Calculated properties

* Li3As in P6_3/mmc: B3LYP calculated bandgap 1.96 eV
* AlB2-type TaB2 in P6/mmm: DFT (PBEsol) (remark: doubtful) ρph(300 K) in the ab plane 9.542 μΩ-cm, 300 K lattice-scattering resistivity along c 9.371 μΩ-cm, EPC constant λ 0.869; vs measured: resistivity = 33 μΩ cm (298 K), resistivity = 14 μΩ cm
* ordered Mg0.5Cd0.5S in P3m1, [11-20] axis strained uniaxially by -2%: DFT (PBEsol) E(ε) − E(0) 1.575 meV atom⁻¹, uniaxial stress (tension positive) -1.014 GPa
* Na2GeSeCl2 in Pmn2_1: HSE06 hybrid DFT calculated direct gap Eg^dir 1.06 eV
* Ta2SiO7 in F222: DFT (PBE) net spin moment 0.00 μB per atom
* Mg4Ag3AuSb4 in P-43m: PET-OMAD-S (machine-learned potential) G_Hill 16.40 GPa, VRH Young's modulus 45.30 GPa, frequency of the highest optical mode at Γ in the computed cell 207.4 cm-1, energy of mixing ΔE_mix (reference states: MgAgSb and MgAuSb, both in space group F-43m) 3.752 meV atom⁻¹, Poisson's ratio (Voigt–Reuss–Hill average) 0.381, polycrystalline longitudinal sound velocity 3.551 km s⁻¹
* ZnMn3Te4 in I-42m: r²SCAN+rVV10 maximum local moment m_max 4.26 μB, spontaneous magnetization 0.00 T, energy of the lowest non-ferromagnetic order relative to the ferromagnetic state -250.3 meV per magnetic atom
* Sc2HgS4 in P-42m: DFT (PBE) static dielectric constant ε0 13.5
* ZrTi2C3 in P-3m1: WC ΔHf -0.87 eV/atom
* ordered Ga0.6Al0.4As in R3m: HSE06+D3(BJ)-ATM calculated maximum bandgap in the neighbourhood of the Fermi energy 1.778 eV, calculated energy of the lowest unoccupied state relative to the highest occupied state 1.778 eV; vs measured: Ga0.6Al0.4As (alloy, F-43m): band gap = 1.92 eV (film, 296 K, band-edge photoluminescence peak energy, composition by AES)
* CdHg2Mg4F12 in P-31m: r2SCAN meta-GGA net spin moment 0.00 μB per atom
* PbFe2SnO6 in R3: WC highest spin moment of any atom 3.474 μB
* rock-salt NaBr in Fm-3m: DFT-LDA CBM effective mass 0.30 m₀
* ordered PdIn0.5Al0.5 in P4/mmm: r2SCAN meta-GGA ΔHf -0.73 eV/atom
* VFe2AgO6 in I2_12_12_1: DFT (PBE) net spin moment 0.00 μB per atom
* 10^19.6 cm⁻³ Na-doped SnO from growth at 700 °C and anion share 1: HSE (33% exact exchange) defect energies in mass action (remark: in holes, at the solubility limit) log10 of the doping limit in cm⁻³ 19.60
* Ti2ReFe in Fm-3m: r2SCAN meta-GGA net spin moment 0.15 μB per atom
* LiBaAs in P-6m2, at 0.5 GPa: GW (G0W0 from PBE) calculated minimum direct band gap 1.126 eV
* CuZrGe in Pnma: r2SCAN meta-GGA net spin moment 0.00 μB per atom
* monoclinic ferroelectric SnPS3, neutral P antisite on the S site (P_S) (site 1 of 6), 40-atom host supercell: HSE06 hybrid DFT calculated maximum bandgap in the neighbourhood of the Fermi energy 1.689 eV, calculated energy of the lowest unoccupied state relative to the highest occupied state 0.469 eV, net spin magnetic moment per cell 1 μB, highest spin moment of any atom 0.223 μB
* Fe2BiRbO5 in P2/c: r²SCAN+U density ρ 5.86 g/cc
* InTm3B in Pm-3m: r2SCAN meta-GGA average volume per atom 24.1 Å³ per atom
* ordered Sc0.5In0.5N in P3m1, +2.4% (0001) biaxial strain: GW (G0W0 from PBE) calculated minimum direct band gap 1.896 eV
* theta-Al2O3 in C2/m: rigid-ion Morse (force field) lowest optical-branch frequency at the BZ center (negative for an imaginary mode) 179.8 cm-1
* Ca4S3O in Pm-3m: DFT (PBEsol) bulk elastic modulus 67 GPa
* MnCr4VS8 in P2/m: HSE06 hybrid DFT net spin moment 0.00 μB per atom
* PtCs3I in Pm-3m: r²SCAN+rVV10 density ρ 4.54 g/cc, formation energy ΔEcp relative to the most competing phases 138 meV atom⁻¹, cohesive energy per atom 2.63 eV/atom
* WSeTe, 2D slab, 180°-twisted bilayer, Se-on-Te stacking: PBE+D3(BJ) (remark: doubtful) CBM depth below vacuum 3.16 eV
* ordered NaIn0.5Al0.5Se2 in I-4: HSE06 hybrid DFT calculated direct gap Eg^dir 2.94 eV
* B2AsSb in R3m, +4.5% (11-20) biaxial strain: DFT (PBEsol) calculated minimum direct band gap 0.767 eV
* CsCl-type RhY: DFT (PBEsol) directionally averaged bare plasma frequency 4.367 eV, bulk resistivity × MFP, directional mean 14.61 10⁻¹⁶ Ω m²
* rutile ZnF2, pressure: 3 GPa: GW (G0W0 from PBE) calculated bandgap 6.95 eV; vs measured: ZnF2 (P42/mnm) at ambient pressure: band gap = 7.0 eV